Simulation summary

HSE06 hybrid DFT predicts that Mn2Ca2N3H in Cmcm has a calculated lowest direct bandgap of 1.63 eV.
DFT (PBEsol) predicts that LiAcPH in P4/nmm has a wavenumber of the lowest-lying optical phonon at the Brillouin zone centre (negative if imaginary) of 79.51 cm-1.
r2SCAN + spin-orbit coupling predicts that electrons in stannite Ag2CdGeSe4 in I-42m (remark: The undoped crystal's own electrons and holes change the coefficient by 10 μV/K or more up to 10¹⁸ per cm³ at 600 K and up to 10¹⁹ at 900 K, and the second set's often at heavier doping and lower temperature too. Those values hang on the gap, and on giving electrons and holes the same relaxation time. r2SCAN usually makes a gap too narrow. HSE06 gives these bands a gap of 0.81 eV) has a maximum power factor divided by relaxation time at 300 K of 0.92 ×10¹⁰ W/(m K² s), a maximum power factor divided by relaxation time at 600 K of 2.6 ×10¹⁰ W/(m K² s) and a maximum power factor divided by relaxation time at 900 K of 6.2 ×10¹⁰ W/(m K² s).
r2SCAN meta-GGA predicts that Zn6P5 in R-3c has a small-sphere absorption in water over the 400–700 nm range of 3.8 μm²/μm³ and a small-sphere absorption in water over the 700–1350 nm range of 7.2 μm²/μm³.
PET-OMat-S (machine-learned potential) gives Pb4SrTe2Se3 in Cm (remark: without LO-TO splitting) a maximum zone-center phonon frequency (no LO-TO splitting) of 159 cm-1.
r2SCAN+rVV10 gives wurtzite AlP a ρ of 2.35 g/cm^3, an E_hull (compound itself excluded from the hull) of 5 meV/atom and an E_coh per atom of 4.37 eV per atom. Experiment gives AlP (F-43m) a density of 2.38 g/cm³ (298 K) and a cohesive energy of 4.26 eV per atom.
r2SCAN meta-GGA predicts that InRu4Sc5 in P4/mmm has a main component Vzz of the EFG tensor at In of -4.67 ×10²¹ V/m², a (Vxx − Vyy)/Vzz at the In site of 0.00, an absolute value of the nuclear quadrupole coupling constant of indium of 87.2 MHz and a highest zero-field quadrupole resonance frequency of the In nuclei of 14.5 MHz.
r2SCAN+U and HSE06 gives NiMgSiO4 olivine an εs of 7.0. As measured, NiMgSiO4 (Pnma) has a static permittivity of 6.61 (olivine, ceramic, microwave frequency, 91.1% dense, Hakki-Coleman resonator).